Computed values

Au₃Sn (No. 225) by TPSS → unit cell volume (16 atoms) 306.3 Å³, volume per atom 19.14 Å³
GaAl (No. 12) by GGA-PBEsol → unit cell volume (8 atoms) 135.5 Å³
dolomite-type barium titanium borate (No. 148) by GGA-PBE → unit cell volume (hexagonal axes, Z = 3) 372.3 Å³, volume per atom 12.41 Å³
IrPdCuGa (No. 216) by PET-OMat-S (machine-learned potential) → unit cell volume (Z = 4) 221.7 Å³
TiNiCo₂ (No. 123) by SevenNet-l3i5 (machine-learned potential) (remark: doubtful: it relaxed to a cell whose proportions differ from the given one's by over 8%) → unit cell volume 46.58 Å³, number of formula units Z 1
KIn₂Ga (No. 216) by GGA-PBEsol → unit cell volume 405.2 Å³, number of formula units Z 4
In2GaN3 (P3m1) by GGA-PBEsol → unit cell volume 86.33 Å³, number of formula units Z 1
CoTiVO4 (Imma) by PBE+U → unit cell volume (Z = 4) 312.5 Å³, volume per atom 11.16 Å³
LaTa₂O₆ (No. 12) by r²SCAN → unit cell volume 256.0 Å³, number of atoms in the cell 18, volume per atom 14.22 Å³
MgCd3S2Se2 (Pm) by LDA → unit cell volume 203.9 Å³, number of atoms in the cell 8
K₃RbIn₂Sb₂ (No. 6) by r²SCAN → unit cell volume 300.7 Å³, number of formula units Z 1, volume per atom 37.59 Å³
K2TiNiAs2 (P-4m2) by r²SCAN+rVV10 → unit cell volume (Z = 1) 136.9 Å³